Within r²SCAN+rVV10, Cd3In2S6 (R3) is found to have an ab-plane effective electron mass of 0.23 m_e and a conduction-band effective mass along c of 0.20 m_e.
Within r²SCAN, Cs2BiWO4(PO4) (Ibca) is found to have a conduction-band effective mass along a of 1.3 m_e, an electron effective mass along b of 1.9 m_e and a conduction-band effective mass along c of 14 m_e.
MgV4O10 (Pmm2) was studied in r²SCAN+U, where its conduction-band effective mass along a equals 1.6 m_e and its conduction-band effective mass along c equals 34 m_e.
Zn2V3O8 (P6_3mc) was studied in r²SCAN+U, where its ab-plane effective electron mass equals 3.0 m_e.